Calculated properties

MS2 run on VO (P4/nmm) finished: density of states within about 0.2 eV of the Fermi level = 0.659 states/eV per atom, mean Fermi velocity = 3.869 10⁵ m/s